SrRu2O6 (space group P-31m, trigonal) by PBEsol → cell volume V (9 atoms) 121.3 Å³
nickel gallium oxide (space group I4/mmm, tetragonal) by PET-OMat-S (machine-learned potential) → conventional cell volume 151.8 Å³, number of atoms in the cell 14, volume per atom 10.84 Å³
SiBiTe3 (space group R-3, rhombohedral) by PET-OMat-S+D3(BJ) (machine-learned potential) → unit cell volume (hexagonal axes, Z = 6) 951.2 Å³
C10H10CdCl2N2 (space group P2_1/c, monoclinic) by r2SCAN+rVV10 → volume of the conventional unit cell 561.5 Å³, number of atoms in the cell 50
c-boron monoarsenide by revPBE → cell volume 112.9 Å³, number of formula units Z 4, volume per atom 14.11 Å³
Mg12NiGeSi4 (space group P-62m) by PBE → unit cell volume 346.9 Å³, number of atoms in the cell 18, volume per atom 19.27 Å³
Ta2NiS6 (space group P-31m, trigonal) by r2SCAN+rVV10 → unit cell volume (Z = 1) 176.0 Å³
AcIn5 (space group P4/mmm, tetragonal) by r2SCAN → cell volume V (12 atoms) 341.4 Å³, volume per atom 28.45 Å³
Ca2ZnBiAs (space group Cmc2_1, orthorhombic) by r2SCAN → conventional cell volume 535.8 Å³, number of formula units Z 4
SnGe9 (space group Imm2, orthorhombic) by r2SCAN → cell volume V 479.2 Å³, number of atoms in the cell 20
VMn3C (space group Pm-3m, cubic) by r2SCAN → conventional cell volume 61.90 Å³, number of atoms in the cell 5
Ba3MgTe4 (space group P21/m) by r2SCAN → cell volume V (80 atoms) 3169 Å³
Rh2TiSn (space group Fm-3m, cubic) by r2SCAN → unit cell volume 251.2 Å³, number of formula units Z 4
BaNi2P2 (space group I4/mmm, tetragonal) by PET-OMAD-S (machine-learned potential) → unit cell volume (10 atoms) 177.6 Å³
Al4TeSeS2 (space group P3m1, trigonal) by PET-OMat-S+D3(BJ) (machine-learned potential) → conventional cell volume 386.0 Å³, number of formula units Z 2
Gd3NiAl3Ge2 (space group P-62m, hexagonal) by MACE-MPA-0 (machine-learned potential) → unit cell volume (9 atoms) 179.5 Å³
Sr12Ag2AlIn (space group Cmmm, orthorhombic) by PBEsol → unit cell volume 1301 Å³, number of formula units Z 2
Sc9HfZr2 (space group Immm, orthorhombic) by MACE-MPA-0 (machine-learned potential) → volume of the unit cell 567.6 Å³, number of atoms in the cell 24
ScTiP2 (space group R-3m, rhombohedral) by HSE06 → cell volume V (hexagonal axes, 12 atoms) 200.2 Å³, volume per atom 16.68 Å³
SrNiAgGe (space group P4/nmm, tetragonal) by r2SCAN → volume of the conventional unit cell (8 atoms) 175.0 Å³, volume per atom 21.87 Å³
Ni3Ge (space group I4/mmm) by SG4 → cell volume 87.95 Å³, number of formula units Z 2
Al5Co2MnPtIr (space group Pm, monoclinic) by PET-OMat-S (machine-learned potential) → unit-cell volume (Z = 1) 128.1 Å³
La2TiIr4Ga3 (space group P-4m2, tetragonal) by r2SCAN → cell volume V (Z = 1) 190.9 Å³
BaCuIn4 (space group Pmma) by r2SCAN → cell volume (12 atoms) 319.6 Å³